Simulation summary

Li2AgGe2 (I41/amd, no. 141) by PBEsol => product of λ and the phonons' mean square energy 136 meV², logarithmic mean energy of the phonons that couple 14.2 meV
AcH2 (Fm-3m, no. 225) by PBEsol => product of λ and the phonons' mean square energy 544 meV², logarithmic mean energy of the phonons that couple 17.0 meV
HfSn2 (P6222) by PBEsol => product of λ and the phonons' mean square energy 63 meV², logarithmic mean energy of the phonons that couple 12.1 meV
ScNbRu2 (Fm-3m, no. 225) by PBEsol => product of λ and the phonons' mean square energy 38 meV², logarithmic mean energy of the phonons that couple 21.8 meV